[HISS] ReIn (P6/mmm): elastic stiffness c33 = 323.9 GPa, elastic stiffness c44 = 54.86 GPa, Poisson's ratio from the Hill-averaged bulk and shear moduli = 0.289, longitudinal acoustic velocity (polycrystalline average) = 4.905 km s⁻¹, vt (polycrystal) = 2.674 km s⁻¹, elastic-constant Debye temperature TD = 326.7 K
[rev-vdW-DF2] CaF2 (Fm-3m): elastic stiffness c33 = 163 GPa, elastic stiffness c44 = 32.1 GPa, elastic stiffness c66 = 32.1 GPa [experiment: C44 33.8 GPa (fluorite, single crystal, 295.5 K, adiabatic), C66 33.8 GPa (fluorite, single crystal)]